At the r2SCAN meta-GGA level, Th₂Ge (I4/mcm) (remark: metallic, and in good metals electrons carry most of the heat) shows a K/G of 1.91, a vl of 3.64 km/s, a shear wave velocity of 2.02 km/s, a mean sound velocity vm of 2.25 km/s, a Debye temperature of 221 K and a minimum lattice thermal conductivity κ_min of 0.46 W/mK. According to r2SCAN+rVV10, Sr₁₁InP₉ (Iba2) has a K/G of 1.45, a vl of 4.64 km/s, a shear wave velocity of 2.78 km/s, a mean sound velocity vm of 3.08 km/s, a Debye temperature of 305 K and a minimum lattice thermal conductivity κ_min of 0.63 W/mK.